First-principles data

Task: estimate the r²SCAN result for hcp Al (space group P63/mmc).
Answer: unit-cell volume 32.24 Å³, number of atoms in the cell 2 and volume per atom 16.12 Å³

Q: What does r2SCAN+rVV10 give for tetragonal Cu3Sb2 (space group P4/nmm)?
A: The unit-cell volume is 179.5 Å³ and the number of formula units Z is 2.